Simulation summary

| Compound | Space group | Functional | Photon energy at which the interband ε2 reaches 1 for the best-conducting or the mean polarization [eV] | Lowest plasmon energy for the electric field along the most conductive direction or averaged over directions [eV] |
|---|---|---|---|---|
| calcium lanthanum carbide (Ca3La2C10) | Immm, orthorhombic | r2SCAN, for the best-conducting or the mean polarisation | 3.22 | 2.07 |